| Crystal | Space group | Method | Result |
|---|---|---|---|
| Ca5Pt4Au | P4/mmm | r²SCAN | ρλ along the worst axis 29.1 ×10⁻¹⁶ Ω m² |
| Zr₈Al₂C₃N₃ | P-3m1, no. 164 | r²SCAN | ρλ along the worst axis 49.9 ×10⁻¹⁶ Ω m² |
| GdCoSi₂ | Cmcm, no. 63 | r²SCAN | ρλ along the worst axis 39.8 ×10⁻¹⁶ Ω m² |
| La₂Y₂Ru | C2/m, no. 12 | r²SCAN | ρλ along the worst axis 40.6 ×10⁻¹⁶ Ω m²; transport spin polarization Pt -11 % |
| YNi₂Al₁₀ | Cmcm, no. 63 | r²SCAN | ρλ along the worst axis 23.7 ×10⁻¹⁶ Ω m² |
| Pd₃PtAu₄ | I4/mmm, no. 139 | r²SCAN | ρλ along the worst axis 11.8 ×10⁻¹⁶ Ω m² |
| LaMg₂Ga | Cmcm, no. 63 | r²SCAN | ρλ along the worst axis 57.8 ×10⁻¹⁶ Ω m² |
| ScAg₂Si₂ | I4/mmm, no. 139 | r²SCAN | ρλ along the worst axis 21.7 ×10⁻¹⁶ Ω m² |
| BaMg₂Ir | Cmcm, no. 63 | r²SCAN | ρλ along the worst axis 22.6 ×10⁻¹⁶ Ω m² |
| Sc4Pt3 | R-3 | r²SCAN | ρλ along the worst axis 25.9 ×10⁻¹⁶ Ω m² |
| YNiBC | P4/nmm | r²SCAN | ρλ along the worst axis 26.4 ×10⁻¹⁶ Ω m² |
| Y₂RhCu | Amm2, no. 38 | r²SCAN | ρλ along the worst axis 20.5 ×10⁻¹⁶ Ω m² |
| GdNiSb₂ | P4/nmm, no. 129 | r²SCAN | ρλ along the worst axis 51.0 ×10⁻¹⁶ Ω m² |
| Y₂PtAgAl₄ | Amm2, no. 38 | r²SCAN | ρλ along the worst axis 50.1 ×10⁻¹⁶ Ω m² |
| La₃RuIn₃Ge₂ | P-62m, no. 189 | r²SCAN | ρλ along the worst axis 40.8 ×10⁻¹⁶ Ω m² |
| Y2Pt4GaAl3 | P-4m2 | r²SCAN | ρλ along the worst axis 37.9 ×10⁻¹⁶ Ω m² |
| Sc₂MgZr₃ | Cmcm, no. 63 | r²SCAN | ρλ along the worst axis 29.5 ×10⁻¹⁶ Ω m²; transport spin polarization Pt 18 % |
| Ti₂V₃Cr | R-3m, no. 166 | r²SCAN | ρλ along the worst axis 12.8 ×10⁻¹⁶ Ω m²; transport spin polarization Pt 9 % |
| V₃CrMn₂ | P4/mmm, no. 123 | r²SCAN | ρλ along the worst axis 16.6 ×10⁻¹⁶ Ω m²; transport spin polarization Pt -43 % |
| Y₂Co₃Ge₅ | Ibam, no. 72 | r²SCAN | ρλ along the worst axis 24.8 ×10⁻¹⁶ Ω m²; transport spin polarization Pt 21 % |
| HfNiCu | Cmmm, no. 65 | r²SCAN | ρλ along the worst axis 19.4 ×10⁻¹⁶ Ω m² |
| TiTa₂Ge₂ | P4/mbm, no. 127 | r²SCAN | ρλ along the worst axis 36.3 ×10⁻¹⁶ Ω m² |
| W2BeB | Amm2 | r²SCAN | ρλ along the worst axis 11.3 ×10⁻¹⁶ Ω m² |
| Y₃RhPtIn₃Ge | P-6, no. 174 | r²SCAN | ρλ along the worst axis 40.5 ×10⁻¹⁶ Ω m² |
| Sc4CoGa | C2/c | r²SCAN | ρλ along the worst axis 33.2 ×10⁻¹⁶ Ω m²; transport spin polarization Pt -8 % |
| Y₃Mg | P4/mmm, no. 123 | r²SCAN | ρλ along the worst axis 29.6 ×10⁻¹⁶ Ω m²; transport spin polarization Pt 8 % |
| La2MgIr3Sb4 | P-4m2 | r²SCAN | ρλ along the worst axis 39.1 ×10⁻¹⁶ Ω m² |
| La₃YSc₃Se₈ | R-3m, no. 166 | r2SCAN+rVV10 | ρλ along the worst axis 28.4 ×10⁻¹⁶ Ω m² |
| La₂Co₃IrP₄ | P-4m2, no. 115 | r²SCAN | ρλ along the worst axis 41.8 ×10⁻¹⁶ Ω m² |
| Sc₂NiCu | P4/mmm, no. 123 | r²SCAN | ρλ along the worst axis 8.12 ×10⁻¹⁶ Ω m² |
| Ca₂Ir₂ZnGa₃ | Cm, no. 8 | r²SCAN | ρλ along the worst axis 57.7 ×10⁻¹⁶ Ω m² |
| Ti₃V₂Al₃ | Immm, no. 71 | r²SCAN | ρλ along the worst axis 75.5 ×10⁻¹⁶ Ω m² |